Task: estimate the DFT-HSE06 result for RbCsZn2P2 in P-3m1.
Answer: unit cell volume 165.9 Å³ and number of atoms in the cell 6

Task: estimate the rVV10 result for SnSbSe3 in R-3, #148.
Answer: unit cell volume (hexagonal axes, Z = 6) 882.4 Å³

Q: What does r2SCAN+U+rVV10 give for CsMoReO7 in Cc?
A: The unit cell volume is 623.2 Å³ and the number of formula units Z is 4.

Q: What does PET-OMAD-S (machine-learned potential) give for Cu2InGaO4 in C2/m?
A: The unit cell volume (16 atoms) is 196.3 Å³.